First-principles data

Sc2V4O9 (P2/c) by r2SCAN+U → electron effective mass 30.00 m₀